Calculations on TiHfZrTaSe8 (space group P2/m) with DFT (LDA) yield an atomic volume of 21.9 Å³/atom.
With DFT (r2SCAN), we obtain for trigonal AlSiAs (space group P3m1) a r2SCAN electronic dielectric constant of 9.63.
Calculations on monoclinic RbAuSeS2 (space group C2/c) with r2SCAN+rVV10 yield an E above hull of 32 meV per atom, a cohesive energy of the solid of 3.23 eV per atom, a calculated density of 5.14 g cm⁻³ and a SOC-corrected formation energy of -0.522 eV per atom.
Calculations on MgNiPt4Ga2 (space group P4/mmm) with DFT (r2SCAN) yield a magnitude of ms(Ni) with SOC of 0.29 Bohr magnetons.